{"compound": "GaDy3Te2", "space_group": "C2/m, No. 12", "system": "temperature: 300", "method": "r2SCAN", "r2SCAN four-phonon scattering fraction for heat-carrying modes at 300 K [%]": 9.6, "Λ at κ_cum/κL = 0.5 (r2SCAN phonon BTE, 300 K) [nm]": 34.8}